AsBaRa (R3m, no. 160)
functional: r²SCAN+rVV10
unit cell volume (hexagonal axes): 491.3 Å³
number of formula units Z: 3
volume per atom: 54.59 Å³

Ge3S2Se (I4/mmm, no. 139)
functional: LDA
unit cell volume (12 atoms): 232.7 Å³